Calculated properties

* PtCu4Ag in P-1: DFT (r2SCAN) cell volume (12 atoms) 158.2 Å³
* TaNb2O5 in Cm: DFT (r2SCAN) unit cell volume 1142 Å³, number of formula units Z 12, volume per atom 11.90 Å³
* W4S3Se5 in P3m1: rev-vdW-DF2 conventional cell volume 235.0 Å³, number of formula units Z 1
* KLaTa2O7 in Amm2: DFT (r2SCAN) volume of the conventional unit cell (22 atoms) 335.1 Å³, volume per atom 15.23 Å³